AlAgSSe [Cc], (010) surface, 12.5 Å thin film | HSE03 | surface EA: 3.87 eV
cubic perovskite NbBaO3 [Pm-3m] | r²SCAN | minimum principal-axis plasma energy ħω_p,min: 4.67 eV | flat-surface absorptance averaged over the solar spectrum: 38 % | visible light transmission (VLT) at 200 nm film thickness: 45 %
ReMnBr6 [Imm2] | r²SCAN+U+rVV10 | net magnetization: 0.00 Bohr magnetons per atom
RbBeAs [C2/m] | r²SCAN+rVV10 | calculated density: 3.41 g/cm3 | cohesive energy: 3.11 eV/atom
Pb2OI2 [Ibam] | r²SCAN+rVV10 | calculated density: 7.17 g/cm3 | cohesive energy: 3.36 eV/atom
Y2Se2HI [Pmm2] | GGA-PBEsol | d_max from I to its first coordination shell: 2.976 Å
hexagonal SnPt | LDA | softest optical mode frequency at q = 0 (negative if unstable): 79.18 cm⁻¹
GaIn2NaF6 [Fm-3m] | r²SCAN+rVV10 | calculated density: 5.00 g/cm3 | energy above the lowest-energy combination of other phases: 36 meV/atom | cohesive energy: 4.01 eV/atom
Cs2VO6As [P2_1/m] | r²SCAN | elastic shear modulus: 11.2 GPa | Young's modulus: 29 GPa
cubic Laves phase Pt2Na, (100) surface | r²SCAN+rVV10 | specific surface energy: 1.68 J/m^2
PaKO3 [Pm-3m] | r²SCAN | static dielectric constant κ: 19.1
RuAg [R-3m] | GGA-PBEsol | V/N: 14.8 Å3/atom
rock-salt NaCl [Fm-3m], at 4 GPa | GGA-PBEsol | Voigt–Reuss–Hill shear modulus: 20.42 GPa | E_Hill: 53.08 GPa | stiffness matrix element C11: 98.35 GPa | stiffness matrix element C12: 17.06 GPa | stiffness matrix element C44: 12.38 GPa [experimental value: NaCl (Fm-3m) at ambient pressure: Young's modulus 39.96 GPa, C11 49.4 GPa (295 K); NaCl (cubic, Fm-3m) at ambient pressure: C44 12.87 GPa (single crystal, 298 K); NaCl (rock salt, Fm-3m) at ambient pressure: shear modulus 14.69 GPa (297 K, Hill average from single-crystal constants, resonance); NaCl (rock-salt, Fm-3m) at ambient pressure: C12 12.4 GPa (single crystal, 298 K)]
InPt2S3 [R-3m] | r²SCAN | net magnetization: 0.00 Bohr magnetons per atom
titanium(IV) oxide (TiO2) [Pmmn] | r²SCAN+rVV10 | net magnetization: 0.00 Bohr magnetons per atom
MnNa2F6 [P-31m] | r²SCAN+U+rVV10 (remark: the magnetic order is undecided) | site magnetic moment (max.): 2.50 μB | magnetisation μ0M: 0.32 T | lowest energy among non-FM spin configurations, referenced to FM: 0.0 meV per magnetic atom
NbMo2CN2 [P-6m2] | GGA-PBEsol | V/N: 10.2 Å3/atom
PtCu2Ni [F-43m] | EAM (force field) | softest optical mode frequency at q = 0 (negative if unstable): 161.5 cm⁻¹
RhBe3 [P63/mmc] | GGA-PBEsol | V/N: 9.2 Å3/atom
TlRhNbLi [F-43m] | r²SCAN | net magnetization: 0.00 Bohr magnetons per atom
cubic strontium dichloride | GGA-PBEsol | cell length a: 6.902 Å | calculated density: 3.203 g/cm3 | average nearest-neighbour interatomic distance: 2.989 Å | d_min(Cl–first shell): 2.989 Å | d_max from Cl to its first coordination shell: 2.989 Å [experimental value: a = 6.98 Å (C1 (fluorite or antifluorite type)), density 3.052 g/cm³ (fluorite, 300 K, X-ray)]
cesium hexafluoroniobate(V) (CsNbF6) [R-3] | GGA-PBEsol | incompressibility: 10 GPa
ordered K0.5Na0.5IO3 [R3] | r²SCANh | calculated direct gap Eg^dir: 4.20 eV | calculated density: 4.04 g/cm3
YbClF [P4/nmm] | DD-RSH-CAM with spin-orbit coupling | calculated band gap: 6.51 eV
GeSi3 [P3m1], +0.8% biaxial strain in the (0001) plane | GFN1-xTB (tight binding) | V/N: 22.8 Å3/atom
Sn4Ca3Te7 [R-3m] | r²SCAN | r2SCAN starting-point direct band gap: 0.96 eV
ThAl2Ba2O7 [C2/c] | r²SCAN | V/N: 15.7 Å3/atom
Cs2AgLaCl6 [Fm-3m] | r²SCAN+rVV10 | calculated density: 3.74 g/cm3 | energy above the lowest-energy combination of other phases: 28 meV/atom | cohesive energy: 3.91 eV/atom
Be2CaAs2 [P-3m1] | r²SCAN+rVV10 | enthalpy of formation: -0.77 eV/atom
InAuLi2 [F-43m] | PBEsol with the coupling to phonons | electronic specific heat coefficient γ: 4.13 mJ/(mol K²)
Ni2Co3Lu [P6/mmm] | r²SCAN | site magnetic moment (max.): 1.87 μB | magnetisation μ0M: 0.86 T | absolute value of the spin polarization at EF: 66 % | lowest energy among non-FM spin configurations, referenced to FM: 42 meV per magnetic atom
Ga3Mn2Th [P6/mmm] | r²SCAN | lowest energy among non-FM spin configurations, referenced to FM: 32 meV per magnetic atom